Calculated properties

Crystal, Symmetry, System, Functional, Result
MnAs2O7, R-3, -, r2SCAN+U, ρ 3.88 g/cc; E_hull (compound itself excluded from the hull) 9 meV atom⁻¹
ErFe4P2, P42/mnm, no spin, DFT (r2SCAN), ρ 8.82 g/cc; DOS at EF 1.238 per eV per atom
RbCuCl3, I4/mcm, -, DFT (r2SCAN), ρ 3.46 g/cc; cohesive energy (E_coh) 3.09 eV atom⁻¹
ScPt2In, Fm-3m, -, DFT (r2SCAN), ρ 13.01 g/cc; cohesive energy (E_coh) 5.46 eV atom⁻¹; DOS at EF 0.43 per eV per atom